First-principles data

## Pt2CaSr2 in P4/mbm
r²SCAN results
absorption cross section per unit volume of a small sphere in water from 400 to 700 nm: 21 μm²/μm³
absorption cross section per unit volume of a small sphere in water from 700 to 1350 nm: 7.2 μm²/μm³

## BaSrAuGe3 in Fmmm
r²SCAN results
ε″ (interband, 0.5 eV): 26
ε″ (interband, 0.75 eV): 30
ε″ (interband, 1 eV): 17
ε″ (interband, 1.25 eV): 14
ε″ (interband, 1.5 eV): 14
ε″ (interband, 2 eV): 17

## NiP2TeO8 in P-1
r2SCAN+U results
C11: 66.0 GPa
C12: -3.5 GPa
C13: 17.9 GPa
C22: 30.2 GPa
C23: 10.5 GPa
C33: 93.5 GPa

## NaRbSO4 in P31c
r²SCAN results
me*: 0.58 m_e

## Al4Pd5Sc in P4/mmm
r²SCAN results
hyperbolic spectral bandwidth Δ(ħω): 0.00 eV
average interband ε₂ between 800 and 2500 nm: 25

## indium gallium zinc oxide (ZnInGaO4) in R3m
r²SCAN results
Zn root mean square displacement (1D RMSD) at 298 K: 0.079 Å
In root mean square displacement (1D RMSD) at 298 K: 0.069 Å
Ga root mean square displacement (1D RMSD) at 298 K: 0.064 Å
O root mean square displacement (1D RMSD) at 298 K: 0.075 Å

## SnZn8Au2 in C2/m
r²SCAN results
Sn 5p orbital occupancy per atom: 3.2
barycentre of the filled part of the Sn 5p band referenced to the Fermi energy: -3.32 eV

## Zn2RuSc3 in P4/mmm
r²SCAN results
ε″ (interband, 3 eV): 13
ε″ (interband, 5 eV): 9.4

## Al2ZnHf3 in P4/mmm
r²SCAN results
DOS at EF with SOC: 0.82 per eV per atom
SOC-corrected cohesive energy: 4.77 eV/atom

## AgBSe2 in P-1
r2SCAN+rVV10 results
Ag 4d orbital occupancy per atom: 9.9
centre of gravity of the occupied Ag 4d states with respect to the top of the valence band: -3.50 eV
B 2p orbital occupancy per atom: 2.3
Se 4p orbital occupancy per atom: 4.3
centre of gravity of the occupied Se 4p states with respect to the top of the valence band: -3.26 eV

## PaSiO4F in C2/m
r2SCAN shifted to the HSE06 gap results
photon energy hν at the 1 per micron onset of direct absorption: 4.88 eV
calculated offset of the absorption onset above the band gap: 0.24 eV
photon energy hν at the 10 per micron onset of direct absorption: 5.02 eV
α_direct at λ = 589 nm: 0.00 per μm
η_max of an ideal 0.5 μm thick solar cell (direct transitions only): 0.0 %

## HfMgBi2O6 in R3, free holes
r2SCAN+SOC results
Seebeck coefficient α for a doping density of 1e+18/cm³ at 600 K: 844 μV/K
Seebeck coefficient α for a doping density of 1e+19/cm³ at 600 K: 645 μV/K
Seebeck coefficient α for a doping density of 1e+20/cm³ at 600 K: 447 μV/K
Seebeck coefficient α for a doping density of 1e+21/cm³ at 600 K: 247 μV/K

## Sc2ZrPdPt2 in C2/c
r²SCAN results
unit-cell parameter a: 5.535 Å
unit-cell edge length b: 15.11 Å
lattice parameter c: 5.537 Å
calculated density: 10.01 g/cc
average nearest-neighbour interatomic distance: 2.740 Å
β (conventional cell): 103.7 °

## BeZnSe2 in I-42d, Se antisite on the Zn site (SeZn)
r2SCAN with HSE06 band edges results
number of unpaired electrons in the +2 charge state: 0.00
number of unpaired electrons in the +1 charge state: 1
number of unpaired electrons in the 0 charge state: 0.00
number of unpaired electrons in the -1 charge state: 1
number of unpaired electrons in the -2 charge state: 0.00

## Nb6Mo5Cu in Immm
r²SCAN results
ε″ (interband, 0.5 eV): 132
ε″ (interband, 0.75 eV): 88
ε″ (interband, 1 eV): 67
ε″ (interband, 1.25 eV): 52
ε″ (interband, 1.5 eV): 41
ε″ (interband, 2 eV): 31

## ScSeS in P-1, (110) surface, 11.5 Å film
HISS results
surface IP: 6.86 eV